Computed values

SrSnS3 (space group C2/m) was studied in SevenNet-l3i5 (machine-learned potential) (remark: without LO-TO splitting), where its highest Γ-point phonon frequency equals 342 cm-1.
ZrNi3Si2 (space group P6/mmm) was studied in r2SCAN, where its small-sphere absorption in water over the 400–700 nm range equals 15 μm²/μm³ and its small-sphere absorption in water over the 700–1350 nm range equals 5.8 μm²/μm³.
Within r2SCAN, Nb6FeIr (space group Pm-3) is found to have a per-atom electron population of the occupied Nb(4d) states of 4.3, a band center ε_4d − EF of occupied Nb states of -2.18 eV, a per-atom electron population of the occupied Fe(3d) states of 6.6, a band center ε_3d − EF of occupied Fe states of -2.63 eV, a per-atom electron population of the occupied Ir(5d) states of 7.8 and a band center ε_5d − EF of occupied Ir states of -3.53 eV.
Within r2SCAN, isokite (CaMg(PO4)F) is found to have a mean net atomic charge of Ca from Bader analysis of 1.67 e, a mean net atomic charge of Mg from Bader analysis of 1.78 e, a mean net atomic charge of P from Bader analysis of 3.87 e, a mean net atomic charge of O from Bader analysis of -1.61 e and a mean net atomic charge of F from Bader analysis of -0.89 e.
Within r2SCAN shifted to the HSE06 gap+SOC, BiPO4 (space group Pmn21) is found to have a refractive index for 589 nm light polarised parallel to the a-axis of 2.09, a refractive index n along [010] at λ = 589 nm of 2.08 and a n (E ∥ c, λ = 589 nm) of 2.09.
Zirconium substituting for lanthanum in orthorhombic LaInO3 (Δμ at the growth limit of lowest defect ΔHf) was studied in r2SCAN with HSE06 band edges (remark: further charges may be stable), where its formation energy at the VBM for charge state +1 equals -1.40 eV and its formation energy at the VBM for charge state -1 equals 7.09 eV.
Within SOGGA11, BaSrPd2Zn2 (space group C2/m) is found to have a near-Fermi-level density of states (DOS, window half-width ≈ 0.4 eV) of 0.442 states/eV per atom.
Ta2Mo4C3N3 (space group Pmm2) was studied in r2SCAN, where its bulk modulus B0 equals 366 GPa.
Ti2PtGe2 (space group C2/m) was studied in r2SCAN, where its mean net atomic charge of Ti from Bader analysis equals 1.38 e, its mean net atomic charge of Pt from Bader analysis equals -1.55 e and its mean net atomic charge of Ge from Bader analysis equals -0.61 e.
Hydrogen in an interstitial position in CsSb(PO4)2 (space group P-3) (Δμ at the growth limit of lowest defect ΔHf) was studied in r2SCAN with HSE06 band edges, where its formation energy at the VBM for charge state +1 equals -2.09 eV and its formation energy at the VBM for charge state 0 equals 1.65 eV.
Within r2SCAN+SOC, Nb2MnRh3 (space group Cmmm) is found to have an orbital moment of Nb for c-axis magnetisation of -0.013 μB.
Within r2SCAN, Mg2Ag3Ga4 (space group C2/m) is found to have an average volume per atom of 17.4 Å³/atom.
BaRh(BO3)2 (space group R-3) was studied in HSE06, where its theoretical minimum direct energy gap equals 1.74 eV.
Cs2Sb2Se5 (space group P-1) was studied in r2SCAN+rVV10, where its EFG tensor eigenvalue Vzz for Cs equals -6.90 ×10²¹ V/m², its η of the EFG at Cs equals 0.86, its Cs quadrupolar coupling magnitude equals 0.572 MHz, its highest nuclear quadrupole resonance frequency of cesium equals 0.113 MHz, its EFG tensor eigenvalue Vzz for Sb equals -19.6 ×10²¹ V/m² and its η of the EFG at Sb equals 0.44.
Within r2SCAN, Rb2KOsO4 (space group I4/mmm) is found to have a maximum sphere-projected spin moment of 0.33 μB.
LuZn3As3 (space group P63/mmc) was studied in r2SCAN, where its Zn–As nearest-neighbor distance equals 2.36 Å and its Lu–As nearest-neighbor distance equals 2.88 Å.